Simulation summary

Compound; Symmetry; Functional; Remark; Ratio of bulk to shear moduli (K/G); vl [km s⁻¹]; vt [km s⁻¹]; Average sound velocity [km s⁻¹]; Debye temp. [K]; κL,min [W/(m·K)]
NiAu2F8; C2; r²SCAN+U+rVV10; -; 2.63; 3.08; 1.55; 1.73; 215; 0.60
TmTe2; P4/nmm, no. 129; r²SCAN+rVV10; metallic, and in good metals electrons carry most of the heat; 2.41; 3.54; 1.83; 2.05; 201; 0.44
La14InSn; P4/mmm, no. 123; r²SCAN; metallic, and in good metals electrons carry most of the heat; 1.45; 2.95; 1.77; 1.96; 178; 0.34
C10H10CuN6O6; P-1, no. 2; r²SCAN+rVV10; -; 2.10; 4.23; 2.28; 2.55; 347; 1.0
C14H38N4NiO10; P-1; r²SCAN+rVV10; -; 3.10; 4.20; 1.99; 2.24; 337; 1.2
Ca3Ga2Si2; Immm; r²SCAN; metallic, and in good metals electrons carry most of the heat; 1.32; 5.91; 3.63; 4.00; 416; 0.89
NaMn6(P3O10)(P2O7)2; P2_1/m, no. 11; r²SCAN+U; -; 2.38; 6.47; 3.35; 3.75; 490; 1.4
LaYCuSi3; Fmmm, no. 69; r²SCAN; metallic, and in good metals electrons carry most of the heat; 1.37; 6.16; 3.75; 4.14; 453; 1.0
NbMn2B4; Immm, no. 71; r²SCAN; metallic, and in good metals electrons carry most of the heat; 1.20; 9.03; 5.67; 6.25; 898; 2.6
Cu6TaNbTe8; P-4m2; r²SCAN+rVV10; -; 1.52; 3.25; 1.92; 2.13; 215; 0.45
Mg5In; Amm2; r²SCAN; metallic, and in good metals electrons carry most of the heat; 2.32; 4.79; 2.51; 2.80; 295; 0.68
TiIrSn; F-43m; r²SCAN; metallic, and in good metals electrons carry most of the heat; 3.72; 4.59; 2.04; 2.31; 255; 0.66